First-principles data

When In2TeS4 (I4/m, no. 87) is calculated with r2SCAN+rVV10 (remark: without LO-TO splitting), the maximum zone-center phonon frequency (no LO-TO splitting) is 359 cm-1.

We ran PBEsol on Bi2O2Se (I4/mmm) (at 5 GPa) (remark: without LO-TO splitting) and found that its maximum zone-center phonon frequency (no LO-TO splitting) is 458 cm-1.

We ran PET-OMat-S (machine-learned potential) on the Sc-Cu-In compound ScCu4In (F-43m, no. 216) (+2.4% uniaxial strain along [001]) (remark: without LO-TO splitting) and found that its maximum zone-center phonon frequency (no LO-TO splitting) is 291 cm-1.

When ZrGeSiN4 (Imma, no. 74) is calculated with MACE-MPA-0 (machine-learned potential) (remark: without LO-TO splitting), the maximum zone-center phonon frequency (no LO-TO splitting) is 772 cm-1.